Calculated properties

Sc2HfZr3Al6 (space group C2); PET-MAD-S 1.6 (machine-learned potential); cell volume V 915.9 Å³; number of formula units Z 4
C14 Laves phase CaLi2; r²SCAN; cell volume V 341.0 Å³; number of formula units Z 4
AlCuMgAs2 (space group P3m1); GGA-PBE; cell volume V (5 atoms) 95.10 Å³
Tl2Ti6O (space group Fm-3m); r²SCAN; cell volume V (36 atoms) 585.3 Å³
GeInBiSe (space group P3m1); MACE-MPA-0+D3(BJ) (machine-learned potential); cell volume V (4 atoms) 120.3 Å³
VNb3P4 (space group P3m1); WC; cell volume V 122.9 Å³; number of formula units Z 1
MoInN2 (space group R-3m); mBEEF; cell volume V (hexagonal axes, 12 atoms) 160.0 Å³
AlRb3F6 (space group I4/mmm); HSE; cell volume V 374.2 Å³; number of formula units Z 2; volume per atom 18.71 Å³
Bi4In3Al (space group P-43m); GGA-PBE; cell volume V 306.7 Å³; number of formula units Z 1
Os2LuSi2 (space group I4/mmm); GGA-PBEsol; cell volume V 160.6 Å³; number of formula units Z 2
In2GaNaI6 (space group R-3); PET-MAD-S 1.6 (machine-learned potential); cell volume V (hexagonal axes, 30 atoms) 1175 Å³
PbCuY (space group P63mc); r²SCAN; cell volume V (6 atoms) 134.4 Å³